Simulation summary

According to r²SCAN+U+rVV10, RbVBr3 (P63/mmc, #194) has a T_ord (mean field) of 400 K and an asymptotic Curie temperature of -420 K.
According to r²SCAN+U+rVV10, TlCu2SnCl8 (P-1, #2) has a T_ord (mean field) of 277 K and an asymptotic Curie temperature of 210 K.
At the r2SCAN level, W2CoPt (I4/mmm, #139) shows a T_ord (mean field) of 251 K, an asymptotic Curie temperature of -160 K and a magnon bandwidth of 293 meV.
At the r2SCAN level, KY2MnO5 (Immm, #71) shows a T_ord (mean field) of 363 K, an asymptotic Curie temperature of -340 K, a magnon bandwidth of 49 meV and a highest magnon speed of 26 km s⁻¹.
At the r2SCAN level, Ba2AlRuO6 (R-3m, #166) shows a T_ord (mean field) of 186 K, an asymptotic Curie temperature of -373 K, a magnon bandwidth of 25 meV and a highest magnon speed of 11 km s⁻¹.
According to r2SCAN, Y12Co6Zn (Im-3, #204) has a T_ord (mean field) of 379 K, an asymptotic Curie temperature of 379 K and a magnon bandwidth of 314 meV.
According to r2SCAN, ZrTiPdIn (P4mm, #99) has a T_ord (mean field) of 233 K, an asymptotic Curie temperature of 233 K and a magnon bandwidth of 322 meV.
At the r2SCAN level, CaMn2O6 (C2/m, #12) shows a T_ord (mean field) of 586 K, a magnon bandwidth of 199 meV and a highest magnon speed of 51 km s⁻¹.